Computed values

Calculations on Co$_6$N (P$\bar{3}$1m) (no spin) with LDA (remark: doubtful: it includes the strain energy of another functional's geometry) yield a ΔE vs. the FM-initialized calculation of 113.2 meV per Co atom.